First-principles data

crystal  space group  method  result
Ni<sub>2</sub>CoSi<sub>6</sub>  Immm, orthorhombic  PBE  unit cell volume 236.9 Å³; number of formula units Z 2; volume per atom 13.16 Å³
B2O3  P32  r2SCAN+rVV10  cell volume (Z = 6) 355.2 Å³
LuCl3  R-3c  r2SCAN+rVV10  conventional cell volume (hexagonal axes, 24 atoms) 626.9 Å³; volume per atom 26.12 Å³
Pd<sub>2</sub>Ca<sub>3</sub>  Immm, orthorhombic  HSE06  conventional cell volume (Z = 2) 263.3 Å³; volume per atom 26.33 Å³